Calculated properties

crystal, symmetry, theory, net magnetic moment [μB/formula unit]
Fe2AlO4 spinel, Fd-3m, DFT (PBE), 9.00